Simulation summary

monoclinic zirconia [P2_1/c], Mg–Ti defect pair (Mg_Zr–Ti_Zr) | HSE06 (remark: the host may rearrange around Mg_Zr–Ti_Zr(+2); shallow levels aren't counted) | highest stable charge 2 e
B1 magnesium oxide, Al–H defect pair (Al_Mg–H_i) | HSE06 (remark: shallow levels aren't counted) | highest stable charge 2 e | lowest stable charge 0 e
diamond cubic silicon, S–N defect pair (S_Si–N_i) | HSE06 (remark: shallow levels aren't counted) | highest stable charge 1 e | lowest stable charge 0 e
molybdenite (molybdenum disulfide) [P6_3/mmc], N–Se defect pair (N_S–Se_S) | HSE06 (remark: shallow levels aren't counted) | highest stable charge 0 e
rutile tin dioxide [P4_2/mnm], Al–Al defect pair (Al_Sn–Al_Sn) | HSE06 (remark: shallow levels aren't counted) | highest stable charge 1 e | lowest stable charge -2 e
Cu2O [Pn-3m], Cl on O's site next to Zn on Cu's site | HSE06 (remark: Cl_O–Zn_Cu(+2) is lower with its parts further apart; shallow levels aren't counted) | highest stable charge 2 e